First-principles data

compound  space group  theory  result
ZnSiCl₆  #143  DFT (PBE)  unit cell volume (24 atoms) 573.8 Å³
Cs-K compound CsK  #63  DFT (PBE)  unit cell volume (8 atoms) 760.6 Å³
Al₅P₂SbAs₂  #5  GFN1-xTB (tight binding)  unit cell volume (20 atoms) 440.3 Å³
YScAl₃N₅ (yttrium scandium aluminum nitride)  #8  SevenNet-0 (machine-learned potential)  unit cell volume (Z = 2) 215.4 Å³
Cu-Zn-Al compound CuZn₂Al  #59  DFT (r2SCAN)  unit cell volume (8 atoms) 108.6 Å³; volume per atom 13.57 Å³
CaCu₃V₄O₁₂ (calcium copper vanadium oxide)  #12  PBE+U  unit cell volume (40 atoms) 406.0 Å³; volume per atom 10.15 Å³
Cd₂AsCl  #166  DFT (PBE)  unit cell volume (hexagonal axes) 295.5 Å³; number of formula units Z 3; volume per atom 24.62 Å³
NaUICl4  C2/m  r²SCAN+U  unit cell volume 1067 Å³; number of formula units Z 4
C₁₄H₈Se₂  #14  PET-OMAD-S+D3(BJ) (machine-learned potential)  unit cell volume 522.9 Å³; number of atoms in the cell 48
P₄O₉  #167  r²SCAN+rVV10  unit cell volume (hexagonal axes) 1914 Å³; number of formula units Z 12
Y₆ReO₁₂ (yttrium rhenium oxide)  #148  DFT (r2SCAN)  unit cell volume (hexagonal axes) 768.4 Å³; number of formula units Z 3; volume per atom 13.48 Å³
URh2Ge2  P4/nmm  DFT (r2SCAN)  unit cell volume 178.2 Å³; number of atoms in the cell 10
Rh7Ag  Fm-3m  LDA+SOC  unit cell volume 433.5 Å³; number of formula units Z 4
Ba-La-Ni-In compound BaLaNi₄In₄  #10  DFT (PBEsol)  unit cell volume 208.9 Å³; number of atoms in the cell 10
AcOF  #216  DFT (r2SCAN)  unit cell volume (12 atoms) 211.1 Å³; volume per atom 17.59 Å³
K₂PtCl₄ (potassium platinum chloride)  #123  DFT (PBEsol)  unit cell volume 199.7 Å³; number of formula units Z 1
RhSbO₄  #113  DFT (r2SCAN)  unit cell volume 134.2 Å³; number of formula units Z 2
LaCuP  I41md  DFT (r2SCAN)  unit cell volume (12 atoms) 240.5 Å³
Ca₅Mg₃C₁₆ (calcium magnesium carbide)  #69  DFT (PBEsol)  unit cell volume (96 atoms) 1469 Å³
Sc₂AsTe  #12  hybrid DFT (HSE06)  unit cell volume 181.6 Å³; number of formula units Z 2
Sm-Ag-Sn compound SmAgSn  #186  DFT (PBE)  unit cell volume 149.9 Å³; number of atoms in the cell 6
InPO₄  #152  SevenNet-l3i5 (machine-learned potential)  unit cell volume 268.9 Å³; number of formula units Z 3
RbPuS₂O₈  #13  r²SCAN+U  unit cell volume 372.5 Å³; number of atoms in the cell 24
V-Mn-Co-Ir compound VMnCoIr₅  #123  DFT (r2SCAN)  unit cell volume 108.6 Å³; number of formula units Z 1
ZnCdAsI  #33  r²SCANh  unit cell volume (16 atoms) 485.1 Å³
Ti-Ag-Al compound TiAg₂Al  #225  SevenNet-0 (machine-learned potential)  unit cell volume 270.3 Å³; number of formula units Z 4; volume per atom 16.89 Å³
ReTe₂ (rhenium telluride)  #194  DFT (LDA)  unit cell volume (6 atoms) 145.9 Å³; volume per atom 24.31 Å³
BeCN₂  #122  DFT (PBEsol)  unit cell volume 299.1 Å³; number of atoms in the cell 32
tetragonal Ru₂Si₃  #116  DFT (r2SCAN)  unit cell volume 274.8 Å³; number of atoms in the cell 20
Sr₃BN₃  #123  DFT (r2SCAN)  unit cell volume 122.9 Å³; number of formula units Z 1
Ge3Mo4N3  P63/mcm  DFT (r2SCAN)  unit cell volume 525.6 Å³; number of atoms in the cell 40; volume per atom 13.14 Å³
Ba2LaAu3O7  Pmmm  DFT (r2SCAN)  unit cell volume (Z = 1) 213.0 Å³